Calculated properties

Ba8Mg2In [C2/m, No. 12]; r2SCAN meta-GGA; Fermi-level DOS projected onto Ba 5d orbitals (per eV per Ba atom) 0.68; Fermi-level DOS projected onto In 5s orbitals (per eV per In atom) 0.020; Fermi-level DOS projected onto In 5p orbitals (per eV per In atom) 0.47
HfVNi4Si4 [Cmmm, No. 65]; vdW-DF3-opt2; V/N 12.9 Å³ per atom
Sc4Pt7Ga6 [Im-3m]; r2SCAN meta-GGA; theoretical electronic band gap 0.00 eV
Fm-3m MgO(100) on C2/m Ga2O3(100); r2SCAN+rVV10; work per unit area to separate the interface into two free surfaces 2.13 J/m^2; shortest film–substrate distance 2.03 angstrom; interfacial dipole shift -1.29 eV